Computed values

PtTe [#166], dilute Al solute by r2SCAN+rVV10 (remark: it replaces Te; with a chemical potential of -0.73 eV for the replaced atom) → dissolution energy from the elemental solute -0.80 eV
layered perovskite Sr2RuO4 [I4/mmm], dilute Al solute by DFT-r2SCAN (remark: it replaces Ru; with a chemical potential of -0.86 eV for the replaced atom) → dissolution energy from the elemental solute -6.54 eV
Sc₂RuAl₃ [#194], dilute Cu solute by DFT-r2SCAN (remark: it replaces Ru; with a chemical potential of -1.65 eV for the replaced atom) → dissolution energy from the elemental solute -0.66 eV
Zr₃RuO [#63], dilute Co solute by DFT-r2SCAN (remark: it replaces Ru; with a chemical potential of -1.31 eV for the replaced atom) → dissolution energy from the elemental solute -0.71 eV
molybdenum ditelluride (MoTe₂) [#11], dilute Ta solute by r2SCAN+rVV10 (remark: it replaces Mo; with a chemical potential of -0.87 eV for the replaced atom) → dissolution energy from the elemental solute -1.33 eV
Mn₂CoGe [#44], dilute As solute by DFT-r2SCAN (remark: it replaces Ge; with a chemical potential of -0.23 eV for the replaced atom) → dissolution energy from the elemental solute 0.05 eV
C49 titanium disilicide, dilute As solute by DFT-r2SCAN (remark: it replaces Si; with a chemical potential of -0.05 eV for the replaced atom) → dissolution energy from the elemental solute 0.46 eV
filled beta-Mn-type Mo₃Pd₂N, dilute Nb solute by DFT-r2SCAN (remark: it replaces Mo; with a chemical potential of -0.08 eV for the replaced atom) → dissolution energy from the elemental solute -1.03 eV